DFT results

Ca2SnRuO6 [P21/c]
functional: r²SCAN
electron DOS mass mde: 5.4 m_e
effective density of states at the conduction band edge at 300 K: 3.2e+20 per cm³
energy difference from the first conduction band to the next with the same spin: 0.09 eV
hole effective mass: 15 m_e
density of states effective mass of holes: 13 m_e
valence band effective density of states Nv at 300 K: 1.2e+21 per cm³

tetragonal Nb3Si2(100) on an orthorhombic Te2SO7(010) substrate
functional: r2SCAN+rVV10
remark: this method failed a lab check: work of separation
work of separation (WoS): 1.72 J/m2